Rh(111) grown on VH2(111)
functional: r²SCAN+rVV10
work of separation: 3.48 J/m²
shortest distance across: 1.88 Å
contact potential: 0.783 eV

Ga(001) grown on HfSe3(001)
functional: r²SCAN+rVV10
remark: this method failed a lab check: work of separation
work of separation: 0.744 J/m²

Zr2Se(100) grown on SnO(001)
functional: r²SCAN+rVV10
remark: this method failed a lab check: work of separation
work of separation: 0.97 J/m²

ZnTiO3(0001)–Ni(111) interface
functional: r²SCAN+rVV10
remark: this method failed a lab check: a work of adhesion's change between two substrates
work of separation: 1.25 J/m²
work of adhesion (at most twice the metal's surface energy): 1.25 J/m²
contact angle: 120 degrees

6H SiC(10-10) grown on AlN(10-10)
functional: r²SCAN+rVV10
work of separation: 4.45 J/m²
shortest distance across: 1.76 Å
interface dipole: 1.85 eV

hexagonal Si3N4(0001) grown on GeSb2Te4(0001), coincidence cell 2
functional: r²SCAN+rVV10
work of separation: 0.908 J/m²
shortest distance across: 2.59 Å
interface dipole: 1.77 eV

AlAs(110) grown on InGaP2(112) [zincblende (110)], coincidence cell 4
functional: r²SCAN+rVV10
work of separation: 1.05 J/m²
shortest distance across: 2.34 Å
interface dipole: -0.01 eV

CoSi(100) grown on MgO(100), coincidence cell 2
functional: r²SCAN+rVV10
remark: this method failed a lab check: work of separation
work of separation: 1.39 J/m²

Pd-terminated PdCoO2(0001)–Ru(0001) interface
functional: r²SCAN+rVV10
work of separation: 4.91 J/m²
work of adhesion (at most twice the metal's surface energy): 4.91 J/m²
contact angle: 59 degrees
spacing: 2.25 Å

KBr(110) grown on CuGaS2(101), coincidence cell 2
functional: r²SCAN+rVV10
work of separation: 0.445 J/m²
shortest distance across: 2.49 Å
interface dipole: -1.78 eV

NbRh3(110) grown on Ca3PN(110)
functional: r²SCAN+rVV10
remark: this method failed a lab check: work of separation
work of separation: 2.30 J/m²

Ti2InN(0001) grown on Si(100)
functional: r²SCAN+rVV10
remark: this method failed a lab check: work of separation
work of separation: 3.76 J/m²